DFT results

Calculations on Fr2NaMoI6 in Fm-3m with r2SCAN+U+rVV10 yield a formation energy relative to the convex hull of 20 meV per atom, a theoretical density of 5.30 g/cc and a formation energy with SOC of -1.181 eV atom⁻¹.
With r2SCAN+rVV10, we obtain for Rb2OsO2Cl4 in I4/mmm a hole effective mass in the ab plane of 1.6 mₑ.
Calculations on NbO2 (niobium(IV) oxide) in C2, No. 5 with DFT-r2SCAN yield a 4d-projected local density of states at the Fermi level per eV per niobium atom of 0.27 and a 2p-projected local density of states at the Fermi level per eV per oxygen atom of 0.032.
Calculations on Mn3VHf2 in P6_3/mmc, No. 194 with DFT-r2SCAN yield a compression modulus of 87 GPa.
Calculations on Ti2SnO6 in P42/mnm with DFT-HSE06 yield a calculated smallest valence-to-conduction band separation at the same k-point of 3.27 eV.
With DFT-r2SCAN, we obtain for AuCu3-type ThSn3 in Pm-3m a 6d-projected local density of states at the Fermi level per eV per thorium atom of 0.45, a 5f-projected local density of states at the Fermi level per eV per thorium atom of 0.70, a 5s-projected local density of states at the Fermi level per eV per tin atom of 0.067 and a 5p-projected local density of states at the Fermi level per eV per tin atom of 0.43.
With HLE16, we obtain for AlCs2H5 in P4/mmm, No. 123 a mean clamped-ion dielectric constant of 2.676, a directionally averaged long-wavelength refractive index of 1.636 and a refractive index difference n_e − n_o of 0.124.
Calculations on holes in BiScTe3 in R3m with r2SCAN with spin–orbit coupling (remark: The undoped crystal's own electrons and holes change the coefficient by 10 μV/K or more up to 10¹⁹ per cm³ at 300 K, up to 10¹⁹ at 600 K and up to 10²⁰ at 900 K, and the second set's often at heavier doping and lower temperature too. Those values hang on the gap, and on giving electrons and holes the same relaxation time. r2SCAN usually makes a gap too narrow. HSE06 gives these bands a gap of 0.02 eV) yield a Seebeck coefficient α for a doping density of 1e+18/cm³ at 300 K of 30 uV/K, a Seebeck coefficient α for a doping density of 1e+19/cm³ at 300 K of 96 uV/K, a Seebeck coefficient α for a doping density of 1e+20/cm³ at 300 K of 77 uV/K and a Seebeck coefficient α for a doping density of 1e+21/cm³ at 300 K of 25 uV/K.